Calculated properties

SrRh2SiGe in I4mm by HSE06 hybrid DFT → incompressibility 93 GPa
Sr3Ag2 in P4/mbm by r2SCAN meta-GGA → resistivity–mean free path product along the worst axis 28.5 ×10⁻¹⁶ Ω m²
BaSr3Zn2 in C2/m by r2SCAN meta-GGA → average Bader volume per Ba atom 42.2 Å3, average Bader volume per Sr atom 41.8 Å3, average Bader volume per Zn atom 44.1 Å3
BaHfN2(001) in P4/nmm, Ba-terminated, with N beneath by r2SCAN meta-GGA → empty surface state depth below EC 0.37 eV, azimuthally averaged tensile surface stress 2.3 N/m
Ba3Bi2 in P-3m1 by HSE06 hybrid DFT → average volume per atom 46.8 Å3/atom
Sn2SiO4 in P2 by r2SCAN+rVV10 → average volume per atom 15.2 Å3/atom
AgP15 in P-1 by r2SCAN+rVV10 → high-frequency edge of the phonon DOS 475 cm⁻¹, average phonon frequency 282 cm⁻¹, Debye temp. (from avg. phonon frequency) 542 K, largest gap in the vibrational density of states (VDOS) 27 cm⁻¹, vibrational energy at 0 K 52.5 meV per atom, cv at 298 K 0.584 J/g·K
a-Hf0.86La0.14O1.93 by r2SCAN+rVV10 (remark: a learned potential made the glass) → ion-clamped dielectric constant 4.33, static dielectric constant 20.7
Ag2MgSiTe4 in I-42m by r2SCAN meta-GGA → aa component of the lattice thermal conductivity tensor at 300 K (BTE with r2SCAN force constants) 1.29 W/(m K), lattice thermal cond. κ_latt ∥ b (T = 300 K, r2SCAN, Boltzmann eq.) 1.29 W/(m K), κph ∥ c (300 K, BTE, r2SCAN) 0.89 W/(m K), cutoff MFP giving half of the total lattice thermal conductivity at 300 K by the BTE with the r2SCAN meta-GGA 24.1 nm, direction-averaged phonon thermal conductivity of the isotopically pure crystal at 300 K from the Boltzmann transport equation with r2SCAN 1.17 W/(m K), 4ph scattering rate Γ_4ph normalised by the total rate for heat-carrying modes at 300 K (BTE with r2SCAN force constants) 26.1 %
La5Pd5Cu2 in C2/m by r2SCAN meta-GGA → net magnetization 0.00 μB per atom
Al5N2P2Sb in R3m by DFT (PBEsol) (remark: without LO-TO splitting) → maximum zone-center phonon frequency (no LO-TO splitting) 696 cm⁻¹
amorphous silicon lanthanum oxynitride (La/(Si+La) = 0.35, N/(N+O) = 0.65) by r2SCAN+rVV10 (remark: a learned potential made the glass) → mean Born charge of La 4.06 e, mean Born charge of N -2.64 e, mean Born charge of O -2.27 e, mean Born charge of Si 3.13 e
Gd5V2O12 in C2, temperature: 300 K by r2SCAN+U → median free path of the heat carriers 65 nm, median phonon group velocity (heat-carrying modes) 2.9 km/s, median lifetime of the phonons responsible for heat conduction 20 ps
RbInCl2F2 in P4/mmm by r2SCAN+rVV10 → average volume per atom 23.9 Å3/atom
BaPd(010) [Cmcm] on Si(110) [Fd-3m] by r2SCAN+rVV10 → minimum interfacial distance 2.32 Å, potential step due to the interface dipole -2.92 eV
RbLiHfS3 in Cmcm by r2SCAN shifted to the HSE06 gap → long-wavelength refractive index 2.33, clamped-ion dielectric permittivity ε(∞) 5.43, real refractive index (589 nm) 2.52, optical birefringence (λ → ∞) 0.238, optical birefringence at 589 nm 0.375, threshold energy for direct absorption of 1 per micrometer 2.66 eV